Calculated properties

Formula & Symmetry & System & Functional & Result \\
\hline
CaAl$_9$TiO$_{15}$(BO$_3$) & #176 & element: Ca & r²SCAN, harmonic, at constant volume & harmonic heat capacity C$_V$ at 298 K (r2SCAN) 477 J/(mol K) \\
La$_2$Pd$_2$SiAs & #187 & - & DFT-r2SCAN & energy above the convex hull 68 meV atom⁻¹; cohesive energy 5.11 eV/atom; DOS at the Fermi level 0.41 per eV per atom; unrenormalised electronic heat capacity coefficient 5.88 mJ/(mol K²); mass per unit volume 7.28 g/cm^3 \\